DFT results

* MoNb$_5$ in Cmmm, No. 65: MACE-MPA-0 (machine-learned potential) unit cell volume (Z = 2) 212.6 Å³
* vacancy-ordered double perovskite rubidium hexachlorozirconate: SevenNet-0 (machine-learned potential) unit cell volume 1139 Å³, number of formula units Z 4